Computed values

When HfPd5Sb (space group P4/mmm) is calculated with r2SCAN meta-GGA, the elastic shear modulus is 50.4 GPa, the Young's modulus of elasticity is 136 GPa, the Poisson's coefficient ν is 0.35, the theoretical density is 11.4 g/cm^3, the modulus of hydrostatic compression is 155 GPa and the universal anisotropy index A^U is 0.58. We ran r2SCAN meta-GGA on cubic perovskite BaPaO3 and found that its elastic shear modulus is 55.6 GPa, its Young's modulus of elasticity is 145 GPa, its Poisson's coefficient ν is 0.31, its theoretical density is 7.64 g/cm^3, its modulus of hydrostatic compression is 125 GPa and its universal anisotropy index A^U is 0.52. When Ba2CoUO6 (space group Fm-3m) is calculated with r²SCAN+U, the elastic shear modulus is 50.1 GPa, the Young's modulus of elasticity is 132 GPa, the Poisson's coefficient ν is 0.32, the theoretical density is 7.50 g/cm^3, the modulus of hydrostatic compression is 122 GPa and the universal anisotropy index A^U is 0.11. We ran r²SCAN+rVV10 on SrAg2SnSeS3 (space group P1) and found that its elastic shear modulus is 15.6 GPa, its Young's modulus of elasticity is 41.8 GPa, its Poisson's coefficient ν is 0.34, its theoretical density is 5.12 g/cm^3, its modulus of hydrostatic compression is 41.4 GPa and its universal anisotropy index A^U is 0.59.